First-principles data

Calculations on NaNiCoVO₆ (#5) (start: HSE06) with spin-polarised G₀W₀@HSE06 (with r2SCAN+U's spin-orbit coupling added) yield a G0W0(HSE06) quasiparticle gap including SOC of 2.56 eV, a conduction band edge spin splitting (HSE06+G0W0 with SOC) of 1.93 eV and an offset of the lowest unoccupied d level above the conduction band edge from HSE06-based G₀W₀ including spin-orbit coupling of 0.00 eV.